1. CuInAsO5 (P4/nmm): r2SCAN+rVV10 (remark: the magnetic order is undecided) total magnetic moment per atom 0.1 μ_B/atom
2. a-SiO2/largely crystalline HfO2 with a dipole layer of mixed oxide, 50% In plus 50% Mo: r2SCAN with HSE06's opening (remark: a learned potential made the glass) theoretical slab Eg 3.318 eV